When Ti4In (#71) is calculated with DFT (r2SCAN), the conventional cell volume (Z = 2) is 182.8 Å³.
When LuZr3 (#221) is calculated with DFT (PBE), the conventional cell volume is 97.04 Å³ and the number of atoms in the cell is 4.
We ran r2SCAN+U on bismuth iron garnet (Bi3Fe5O12) and found that its conventional cell volume is 2018 Å³, its number of formula units Z is 8 and its volume per atom is 12.61 Å³.
When TaNb2Hg6In3 (#65) is calculated with hybrid DFT (HSE06), the conventional cell volume is 544.4 Å³, the number of formula units Z is 2 and the volume per atom is 22.68 Å³.
When CsScO2 (#122) is calculated with DFT (r2SCAN), the conventional cell volume is 331.0 Å³ and the number of atoms in the cell is 16.
When SrZr2Pt2 (#139) is calculated with DFT (r2SCAN), the conventional cell volume is 238.0 Å³, the number of formula units Z is 2 and the volume per atom is 23.80 Å³.
When Tl2Cd3Te4 (#62) is calculated with r2SCAN+rVV10, the conventional cell volume is 1201 Å³ and the number of formula units Z is 4.
When Ta2PdSi2 (#127) is calculated with SevenNet-l3i5 (machine-learned potential), the conventional cell volume (10 atoms) is 152.4 Å³.
When W2Nb2SSe7 (#156) is calculated with PBE+D3(BJ), the conventional cell volume is 240.9 Å³ and the number of formula units Z is 1.
We ran DFT (r2SCAN) on AgVO3 (#11) and found that its conventional cell volume is 158.2 Å³, its number of formula units Z is 2 and its volume per atom is 15.82 Å³.
When GdSI (#59) is calculated with r2SCAN+rVV10, the conventional cell volume is 209.3 Å³ and the number of atoms in the cell is 6.
We ran r2SCAN+rVV10 on TiSeS (P-3m1) and found that its conventional cell volume (Z = 8) is 497.0 Å³ and its volume per atom is 20.71 Å³.